formula & symmetry & functional & result \\
\hline
RhNiP & P4/nmm & DFT (LDA) & conventional cell volume 68.92 Å³; number of atoms in the cell 6; volume per atom 11.49 Å³ \\
GaTaO$_{4}$ & #216 & hybrid DFT (HSE06) & cell volume V 599.1 Å³; number of atoms in the cell 24; volume per atom 24.96 Å³ \\
BaReF6 & R-3 & DFT (r2SCAN) & unit cell volume (hexagonal axes, 24 atoms) 346.8 Å³; volume per atom 14.45 Å³ \\
AgAl$_{23}$Sn$_{12}$Te$_{12}$ & #1 & HSEsol & unit cell volume (48 atoms) 1404 Å³ \\
RuNiC & #43 & DFT (PBE) & unit cell volume 513.1 Å³; number of atoms in the cell 48 \\
SbOCl4 & P1 & r²SCAN+D3 & conventional cell volume (Z = 2) 306.6 Å³; volume per atom 25.55 Å³ \\
GdAl$_{2}$ & #191 & DFT (r2SCAN) & conventional cell volume (Z = 1) 64.16 Å³ \\
Sr$_{3}$VAsO$_{8}$ & #160 & SevenNet-0 (machine-learned potential) & cell volume V (hexagonal axes) 570.0 Å³; number of formula units Z 3 \\
Mg$_{2}$Pt$_{9}$Ru & #123 & PET-OMat-S (machine-learned potential) & cell volume 184.7 Å³; number of atoms in the cell 12 \\
diopside (CaMgSi2O6) & C2/c & vdW-DF-cx & volume of the conventional unit cell 441.6 Å³; number of atoms in the cell 40 \\
SnC$_{5}$Si$_{2}$ & #8 & DFT (PBE) & unit cell volume (16 atoms) 175.1 Å³ \\
Ta2O5 & C2/m & DFT (r2SCAN) & unit cell volume 193.3 Å³; number of formula units Z 2; volume per atom 13.81 Å³ \\